Q: What does r²SCAN+U give for orthorhombic KCoO2 (No. 33)?
A: The volumetric mass density is 3.53 g/cm3 and the E_hull (compound itself excluded from the hull) is 29 meV per atom.
Experimentally, KCoO2 (tetragonal, P4/nmm) has a density of 3.65 g/cm³ (powder, directly measured, not X-ray density).

Q: What does DFT-PBE give for CaH2 (Fm-3m)?
A: The volumetric mass density is 1.75 g/cm3 and the atomisation energy per atom is 2.69 eV/atom.
In experiments on CaH2 (Pnma), the cohesive energy is 2.75 eV per atom. In experiments on CaH2 (distorted PbCl2 type, Pnma), the density is 1.9 g/cm³.

Task: estimate the DFT-PBE result for cubic LiVCo2 (No. 225).
Answer: volumetric mass density 6.68 g/cm3, E_hull (compound itself excluded from the hull) 97 meV per atom, atomisation energy per atom 4.30 eV/atom and D(E_F) 0.26 per eV per atom

Task: estimate the r²SCAN+rVV10 result for trigonal SbTeCl (No. 156).
Answer: volumetric mass density 5.06 g/cm3, E_hull (compound itself excluded from the hull) 4 meV per atom and atomisation energy per atom 2.76 eV/atom

Task: estimate the DFT-r2SCAN result for monoclinic LaNbO4.
Answer: volumetric mass density 5.85 g/cm3, E_hull (compound itself excluded from the hull) -84 meV per atom and atomisation energy per atom 7.05 eV/atom
Experiment gives it a density of 5.906 g/cm³ (monoclinic, powder, X-ray density, XRD unit cell).

Task: estimate the DFT-r2SCAN result for orthorhombic BaNiC2 (No. 38).
Answer: volumetric mass density 5.80 g/cm3 and atomisation energy per atom 5.58 eV/atom

Q: What does DFT-r2SCAN give for monoclinic GaAlO3 (C2/m)?
A: The volumetric mass density is 4.89 g/cm3, the E_hull (compound itself excluded from the hull) is 2 meV per atom and the atomisation energy per atom is 5.69 eV/atom.

Task: estimate the DFT-r2SCAN result for NaCoS2 (P-1).
Answer: volumetric mass density 2.96 g/cm3, E_hull (compound itself excluded from the hull) 158 meV per atom and atomisation energy per atom 3.61 eV/atom

Task: estimate the DFT-PBEsol result for tetragonal Ba3Pb2 (No. 96).
Answer: volumetric mass density 6.915 g/cm3, mean nearest-neighbour (NN) spacing 3.373 angstrom, lattice parameter a 6.646 angstrom, cell length c 17.97 angstrom and first-shell ⟨d⟩ at the Pb site 3.102 angstrom

Q: What does DFT-r2SCAN give for triclinic NaHF(BF4) (No. 2)?
A: The volumetric mass density is 2.12 g/cm3, the E_hull (compound itself excluded from the hull) is 19 meV per atom and the atomisation energy per atom is 4.53 eV/atom.

Q: What does DFT-r2SCAN give for orthorhombic FeRhIr4 (No. 47)?
A: The volumetric mass density is 18.60 g/cm3, the E_hull (compound itself excluded from the hull) is 47 meV per atom, the atomisation energy per atom is 6.48 eV/atom and the D(E_F) is 0.90 per eV per atom.

Task: estimate the DFT-r2SCAN result for tetragonal TiNb4Si3 (No. 140).
Answer: volumetric mass density 6.60 g/cm3, E_hull (compound itself excluded from the hull) -50 meV per atom, atomisation energy per atom 6.35 eV/atom and D(E_F) 0.26 per eV per atom

Q: What does r²SCAN+rVV10 give for ThCoGaH2 (P-6m2)?
A: The volumetric mass density is 9.31 g/cm3, the E_hull (compound itself excluded from the hull) is 115 meV per atom, the atomisation energy per atom is 4.22 eV/atom and the D(E_F) is 0.54 per eV per atom.

Q: What does r²SCAN+U give for monoclinic MgV3O4 (No. 12)?
A: The volumetric mass density is 5.05 g/cm3 and the E_hull (compound itself excluded from the hull) is 12 meV per atom.

Q: What does r²SCAN+rVV10 give for RuSe2 (Pa-3)?
A: The volumetric mass density is 8.16 g/cm3, the E_hull (compound itself excluded from the hull) is -204 meV per atom and the atomisation energy per atom is 4.58 eV/atom.
In experiments on it, the density is 8.25 g/cm³ (pyrite) and the cohesive energy is 4.59 eV per atom (heats of formation).

Task: estimate the r²SCAN+rVV10 result for cubic Nb3Al2C (No. 213).
Answer: volumetric mass density 6.44 g/cm3, E_hull (compound itself excluded from the hull) -24 meV per atom, atomisation energy per atom 6.48 eV/atom and D(E_F) 0.29 per eV per atom

Q: What does DFT-r2SCAN give for hexagonal Zr2PbC (No. 194)?
A: The volumetric mass density is 8.93 g/cm3, the atomisation energy per atom is 6.25 eV/atom and the D(E_F) is 0.41 per eV per atom.
Experiment gives Zr2PbC (P63/mmc) a density of 9.2 g/cm³ (M2AX (211 MAX phase), theoretical density from lattice parameters).

Q: What does DFT-PBEsol give for tetragonal NaSi2BO6 (No. 78)?
A: The volumetric mass density is 2.67 g/cm3.

Q: What does r²SCAN+rVV10 give for triclinic PtSi3P2 (No. 1)?
A: The volumetric mass density is 5.54 g/cm3, the E_hull (compound itself excluded from the hull) is -59 meV per atom and the atomisation energy per atom is 5.07 eV/atom.

Q: What does DFT-r2SCAN give for BaBe2(PO4)2 (P21/c)?
A: The volumetric mass density is 3.55 g/cm3, the E_hull (compound itself excluded from the hull) is -59 meV per atom and the atomisation energy per atom is 5.94 eV/atom.
Experimentally, BaBe2(PO4)2 (minjiangite, P6/mmm) has a density of 3.49 g/cm³ (single crystal, calculated from X-ray cell).

Q: What does r²SCAN+rVV10 give for hexagonal K2NaP (No. 194)?
A: The volumetric mass density is 1.85 g/cm3, the E_hull (compound itself excluded from the hull) is -23 meV per atom and the atomisation energy per atom is 2.06 eV/atom.

Q: What does DFT-r2SCAN give for tetragonal HgBr2 (No. 136)?
A: The volumetric mass density is 5.86 g/cm3, the E_hull (compound itself excluded from the hull) is 27 meV per atom and the atomisation energy per atom is 1.58 eV/atom.
In the lab, HgBr2 (Cmc21) shows a density of 6.11 g/cm³ (298 K) and a cohesive energy of 1.57 eV per atom (heats of formation).

Q: What does DFT-r2SCAN give for Hf2NiN (Cmcm)?
A: The volumetric mass density is 12.79 g/cm3, the atomisation energy per atom is 6.67 eV/atom and the D(E_F) is 0.52 per eV per atom.

Q: What does DFT-r2SCAN give for hcp Sr (P63/mmc)?
A: The volumetric mass density is 2.55 g/cm3.
Measurements on it find a density of 2.55 g/cm³ (hcp, 521 K, X-ray).

Task: estimate the r²SCAN+rVV10 result for double perovskite Cs2KBiF6.
Answer: volumetric mass density 4.85 g/cm3 and atomisation energy per atom 3.93 eV/atom

Task: estimate the r²SCAN+rVV10 result for TlBa2BiS4 (Cmmm).
Answer: volumetric mass density 5.69 g/cm3, E_hull (compound itself excluded from the hull) 7 meV per atom and atomisation energy per atom 4.18 eV/atom

Task: estimate the PBE+U result for trigonal FeNbBr6 (No. 162).
Answer: volumetric mass density 3.48 g/cm3 and D(E_F) 0.31 per eV per atom

Q: What does r²SCAN+D3 give for rhombohedral NH3F (No. 166)?
A: The volumetric mass density is 1.52 g/cm3 and the E_hull (compound itself excluded from the hull) is 128 meV per atom.

Task: estimate the r²SCAN+rVV10 result for Tl2ZrF6 (P-3m1).
Answer: volumetric mass density 6.79 g/cm3, E_hull (compound itself excluded from the hull) 29 meV per atom and atomisation energy per atom 4.94 eV/atom

Q: What does r²SCAN+U+rVV10 give for 2H-BaCoO3 (No. 194)?
A: The volumetric mass density is 6.23 g/cm3 and the E_hull (compound itself excluded from the hull) is -38 meV per atom.
Measurements on it find a density of 6.1 g/cm³ (BaNiO3 type).

Task: estimate the rev-vdW-DF2 result for cubic MgWO4 (No. 216).
Answer: volumetric mass density 2.83 g/cm3 and E_hull (compound itself excluded from the hull) 126 meV per atom
In experiments on MgWO4 (P2/c), the density is 6.89 g/cm³.

Task: estimate the DFT-r2SCAN result for tetragonal LiMgGa2 (No. 139).
Answer: volumetric mass density 4.21 g/cm3, atomisation energy per atom 2.47 eV/atom and D(E_F) 0.28 per eV per atom